Simulation summary

ScMoCN [P63mc] by r2SCAN meta-GGA => cell volume V (Z = 2) 85.12 Å³
Zn5Ga [P-3m1, #164] by DFT (PBEsol) => cell volume V (Z = 1) 88.25 Å³
TaNaO3 [R3c, #161] by r2SCAN meta-GGA => cell volume V (hexagonal axes) 355.2 Å³, number of formula units Z 6, volume per atom 11.84 Å³
NiLuO2 [C2/m, #12] by r2SCAN+U => cell volume V 116.4 Å³, number of atoms in the cell 8
CuFe4Hf5 [P4/mmm, #123] by r2SCAN meta-GGA => cell volume V (10 atoms) 155.2 Å³, volume per atom 15.52 Å³
D03 Fe3Si by DFT (PBEsol) => cell volume V 169.3 Å³, number of formula units Z 4
TaGaO4 [P21212, #18] by HSE06 hybrid DFT => cell volume V 129.4 Å³, number of formula units Z 2
cotunnite-type CaH2 [Pnma] by AM05 => cell volume V (12 atoms) 138.5 Å³
Pb4CGe3 [P-4m2, #115] by HSE12 => cell volume V 222.3 Å³, number of formula units Z 1, volume per atom 27.79 Å³
RhHgSi2 [P4/nmm, #129] by DFT (PBEsol) => cell volume V 128.0 Å³, number of formula units Z 2
Rb2AuSb [Cmcm] by HSEsol => cell volume V 586.1 Å³, number of formula units Z 4
BePbS2 [P-6m2, #187] by rVV10 => cell volume V 202.1 Å³, number of atoms in the cell 8